We ran HSE06 on CoRu3NbTi3 in P4mm, #99 and found that its volume is 14.4 Å³/atom.